First-principles data

With DFT-PBEsol, we obtain for monoclinic TaVMoO8 (Cm) a unit-cell volume (Z = 2) of 291.3 Å³.
Calculations on rhombohedral Sc5C (R-3m) with DFT-PBEsol yield a volume of the unit cell (hexagonal axes, Z = 3) of 371.9 Å³ and a volume per atom of 20.66 Å³.